## cubic tantalum carbide
LDA results
magnetic moment per atom: 0.00 Bohr magnetons per atom